DFT results

We ran r2SCAN+rVV10 on Bi$_{2}$Ga$_{3}$In$_{2}$ (#12) and found that its Bi NQCC (absolute value) is 186 MHz and its max. NQR freq. (Bi) is 30.0 MHz.
We ran r2SCAN+rVV10 on C$_{22}$H$_{14}$ (#4) and found that its energy spacing of the two uppermost valence bands is 0.37 eV.
When a Si$_{As}$ center in NbO$_{5}$As (#85) (in the growth regime where the defect forms most readily) is calculated with r2SCAN with HSE06 band edges, the formation energy E$_{f}$ of the defect with charge +1 for a Fermi level at the top of the valence band is 2.11 eV, the formation energy E$_{f}$ of the defect with charge 0 for a Fermi level at the top of the valence band is 2.14 eV and the formation energy E$_{f}$ of the defect with charge -1 for a Fermi level at the top of the valence band is 3.17 eV.
When Mg$_{2}$CsP$_{3}$O$_{10}$ (#60) is calculated with r2SCAN shifted to the HSE06 gap, the n$_{a}$(589 nm) is 1.55, the refractive index n$_{b}$ at 589 nm is 1.55 and the refractive index at 589 nm for light polarized along c is 1.54.
When p-type conduction in Sc$_{2}$Te$_{3}$ (#163) is calculated with r2SCAN with spin–orbit coupling (remark: The undoped crystal's own electrons and holes change the coefficient by 10 μV/K or more up to 10¹⁸ per cm³ at 300 K, up to 10¹⁹ at 600 K and up to 10²⁰ at 900 K, and the second set's often at heavier doping and lower temperature too. Those values hang on the gap, and on giving electrons and holes the same relaxation time. r2SCAN usually makes a gap too narrow. HSE06 gives these bands a gap of 0.54 eV), the thermopower S with 1e+18 carriers/cm³ at 600 K is 140 μV K⁻¹, the thermopower S with 1e+19 carriers/cm³ at 600 K is 167 μV K⁻¹ and the thermopower S with 1e+20 carriers/cm³ at 600 K is 101 μV K⁻¹.
When γ′-AlNi$_{3}$ (#221) is calculated with r²SCAN, the maximum phonon wavenumber is 359 1/cm, the mean phonon frequency is 231 1/cm, the Debye temperature from the mean phonon frequency is 443 K, the largest phonon band gap is 12 1/cm, the phonon zero-point energy E$_{ZP}$ is 42.9 meV atom⁻¹ and the constant-volume specific heat capacity at 298 K is 0.440 J g⁻¹ K⁻¹. Experimentally, it has a Debye temperature of 467 K (Cu3Au type, calorimetric, from fit at 10 to 15 K).
We ran r²SCAN on LaLiO$_{2}$ (#14) and found that its electron effective mass m* is 2.00 m0.
When Tl2MgF8 (C2/m) is calculated with r2SCAN shifted to the HSE06 gap, the long-wavelength refractive index is 1.61, the high-frequency dielectric constant ε$_{∞}$ is 2.59, the refractive index at 589 nm is 1.63, the optical anisotropy Δn in the long-wavelength limit is 0.062, the 589 nm birefringence is 0.064 and the reciprocal dispersive power is 38.